## triclinic Cd7MgTe16 (No. 2)
phonons at Γ and the response to a field (r²SCAN+rVV10) results
static dielectric constant used in AMSET: 20.0
effective polar-mode energy Epo: 15 meV

## monoclinic As2Te3, temperature: 300, bands: hse06, carriers: holes, doping: 19
phonons at Γ and the response to a field (r²SCAN+rVV10) results
static dielectric constant used in AMSET: 90.3
effective polar-mode energy Epo: 16 meV

## γ-GeTe (Pnma)
phonons at Γ and the response to a field (r²SCAN+rVV10) results
static dielectric constant used in AMSET: 23.8
effective polar-mode energy Epo: 20 meV